First-principles data

the InCuS<sub>2</sub> (010) surface in No. 33 (7.7 Å thin film) was studied in PBEsol, where its calculated band gap equals 0.8 eV. As measured, bulk InCuS2 (tetragonal, I-42d) has a band gap of 1.5 eV (direct). amorphous Ge22Te46Se32 was studied in r2SCAN with HSE06's shift (remark: a learned potential made the glass), where its refractive index at 1550 nm equals 3.573. Within HSE06+D3(BJ), C<sub>10</sub>H<sub>18</sub>Br<sub>2</sub>N<sub>4</sub>S<sub>2</sub>Sn in No. 2 is found to have a calculated band gap of 4.5 eV. SrLaGa3O7 in Cmm2 (at 300 K) was studied in r2SCAN, where its a-axis lattice thermal conductivity of a single 100 nm grain equals 1.5 W/m-K, its lattice contribution to the thermal conductivity along b within one grain of size 100 nm equals 1.4 W/m-K and its c-axis κ<sub>ph</sub> within one 100 nm crystallite equals 1.2 W/m-K. Within HSE06, MoP<sub>2</sub>O<sub>7</sub> in No. 5 is found to have a largest absolute integrated magnetization in any Mo atomic sphere of 1.11 μ_B. Ti<sub>2</sub>CdMgO<sub>6</sub> in No. 146 was studied in r2SCAN, where its electron effective mass m* equals 3.80 mₑ. Within r2SCAN+rVV10, Ca4Pd5P5 in Cmcm is found to have an average volume per atom of 18 Å³ per atom. Within SevenNet-l3i5 (machine-learned potential), Pb4SSeTe2 in P3m1, no. 156 is found to have an average volume per atom of 40 Å³ per atom. the Sn<sub>3</sub>Mg<sub>6</sub>Ba<sub>2</sub> (10-10) surface in No. 189 (22.7 Å thin film) was studied in r2SCAN, where its mean nearest-neighbour distance equals 3.036 angstrom, its film thickness measured between the outermost atomic centers equals 20.91 angstrom and its shortest interatomic distance d<sub>min</sub> equals 2.840 angstrom. Cr<sub>2</sub>W<sub>3</sub>V in No. 123 was studied in r2SCAN, where its second-order elastic constant C<sub>11</sub> equals 497 GPa, its second-order elastic constant C<sub>12</sub> equals 187 GPa, its second-order elastic constant C<sub>13</sub> equals 180 GPa, its second-order elastic constant C<sub>33</sub> equals 490 GPa, its second-order elastic constant C<sub>44</sub> equals 101 GPa and its second-order elastic constant C<sub>66</sub> equals 101 GPa. Fe<sub>3</sub>Mn<sub>8</sub>Nb in No. 156 was studied in SevenNet-l3i5 (machine-learned potential), where its ΔE<sub>f</sub> equals 0.0 eV per atom. Within r2SCAN+rVV10, BaSrPt2Ge6 in Amm2 is found to have a calculated band gap of 0.0 eV.